DFT results

Within r²SCAN+rVV10 shifted to the HSE06 gap, triclinic C26H32N4NiO4P2S4 (P-1) is found to have an onset of direct absorption at 1 per μm of 4.14 eV, a calculated onset above band gap of 0.45 eV, an onset of direct absorption at 10 per μm of 4.68 eV, a direct absorption at 589 nm of 0.00 per μm and an efficiency of an ideal solar cell 0.5 μm thick by direct absorption of 0.0 %.

rhombohedral Ba6Sc2W3O18 (R-3m) (at T = 300 K) was studied in DFT (r2SCAN), where its frequency below which heat is carried in 100 nm grains (50%) equals 72 cm-1 and its frequency below which heat is carried in 100 nm grains (90%) equals 310 cm-1.

Within r²SCAN+rVV10, rhombohedral SrLa3Te4 (R-3m) is found to have a shear modulus of 25 GPa and a Young's modulus of 65 GPa.

Within HSE06 with spin-orbit coupling where it matters, at 300 K, tetragonal ZrGe2O6 (P42/mnm) is found to have a density-of-states mass of the electrons in HSE06 of 0.84 mₑ.

SrCaMg2Sn2 (P-3m1) was studied in DFT (r2SCAN), where its reflectance (450 nm) equals 52 %, its reflectance (550 nm) equals 57 %, its reflectance (633 nm) equals 53 % and its reflectance (650 nm) equals 53 %.

C4F12P2 (P-1) (at 1 GPa) was studied in HSE06+D3(BJ), where its lowest optical phonon at the zone centre (negative if imaginary) equals 22.61 cm⁻¹.

Within HSE06+SOC, the junction between Ge and Si1−xGex (x = 0.5), (001) orientation, at the in-plane lattice constant of Si0.25Ge0.75 is found to have an electron barrier from the first layer into the second of -0.293 eV, a hole barrier from the first layer into the second of 0.415 eV, a calculated first layer's gap of 0.704 eV and a calculated second layer's gap of 0.826 eV.

InGa2AsNSb (P1) was studied in TASK, where its calculated band gap equals 0.00 eV.